First-principles data

At the EAM (force field) level, ZrPt5 (Cmmm) (remark: without LO-TO splitting) shows a highest-frequency Γ mode without LO–TO splitting of 185 1/cm.

At the Tersoff (force field) level, Ge5Si3 (Pm) ((001) biaxial strain, ε = +3.6%) (remark: without LO-TO splitting) shows a highest-frequency Γ mode without LO–TO splitting of 424 1/cm.

At the LDA level, NaCeOsH6 (F-43m) (8 GPa) (remark: without LO-TO splitting) shows a highest-frequency Γ mode without LO–TO splitting of 1907 1/cm.

According to r²SCAN, La3BiO7 (Cmcm) (remark: without LO-TO splitting) has a highest-frequency Γ mode without LO–TO splitting of 680 1/cm.